Al2La3Sn2Tl2 (#8) by DFT (r2SCAN) → unit cell volume 514.2 Å³, number of formula units Z 2, volume per atom 28.57 Å³
Mn2O14Pr3Sb3 (#166) by r²SCAN+U → unit cell volume (hexagonal axes) 871.9 Å³, number of atoms in the cell 66